DFT-r2SCAN gives a random solid solution of (Ga$_x$Al$_{1-x}$)$_2$O$_3$ (x = 0.104) (C2/m) a formation energy of -3.2 eV/atom.

r2SCAN+U predicts that triclinic V$_6$O$_7$F$_5$ (P1) has a formation energy of -2.8 eV/atom.

r2SCAN+rVV10 gives monoclinic Cs$_2$Rb$_3$BaCl$_6$ (C2/m) a formation energy of -2.2 eV/atom.

PBEsol+D3(BJ) predicts that K2SiAs2 (Ibam) has a formation energy of -0.5 eV/atom.